DFT results

| Compound | Space group | Case | Functional | Remark | Result |
|---|---|---|---|---|---|
| rhombohedral Al7P5As2 | R3m, rhombohedral | - | r²SCAN | - | hole mass (harmonic mean over directions) 0.429 m_e |
| Pb2ZnO2Cl2 | C2/m | - | vdW-DF-cx | - | hole mass (harmonic mean over directions) 1.096 m_e |
| trigonal NaLiSc2S4 | P3m1, trigonal | (3,3) superlattice | r²SCAN | - | hole mass (harmonic mean over directions) 0.546 m_e; median energy of the optical transitions 5.514 eV |
| trigonal K2BaMnBr6 | P-3m1, trigonal | - | GGA-PBEsol | doubtful | hole mass (harmonic mean over directions) 2.112 m_e |